Compound & Symmetry & System & Functional & Remark & Net magnetic moment [μB/atom] \\
\hline
FeCu2In4 & I4/mmm & - & HSE06 hybrid DFT & not the ground state & 0.36 \\
AgThNSe & P4/nmm & - & HSE06 hybrid DFT & - & 0.00 \\
yttrium oxide (Y$_{3}$O) & R$\bar{3}$c, #167 & - & r2SCAN meta-GGA & - & 0.00 \\
manganese platinum silicide (Mn$_{2}$Pt$_{5}$Si) & Pbam, #55 & - & r2SCAN meta-GGA & - & 0.00 \\
tetragonal Ba2CoTaO6 & I4/mmm, No. 139 & - & r²SCAN+U & - & 0.00 \\
intermetallic Mn$_{8}$Co (101) surface & I4/mmm, #139 & thickness t = 6.2 Å & DFT (PBEsol) & doubtful & 0.34 \\
CoNi4Cu3 & P2/m & +2% biaxial strain in the (001) plane & HLE17 & - & 0.39 \\
molybdenum chromium nitride (Mo$_{5}$CrN$_{6}$) & C2/m, #12 & same cell size and shape as Hf$_{5}$CrN$_{6}$ & DFT-LDA & - & 0.26 \\
intermetallic Mn$_{3}$Ir$_{4}$Ga & Pmmm, #47 & - & HSE06 hybrid DFT & - & 1.43 \\
rubidium sodium ruthenium oxide (Rb$_{3}$NaRu$_{2}$O$_{8}$) & P$\bar{3}$m1, #164 & - & r2SCAN meta-GGA & - & 0.00 \\
scandium zirconium nitride (Sc$_{8}$ZrN$_{6}$) & R$\bar{3}$, #148 & - & r2SCAN meta-GGA & - & 0.00 \\
KNaPuCl6 & P-31c & - & r²SCAN+rVV10 & - & 0.44 \\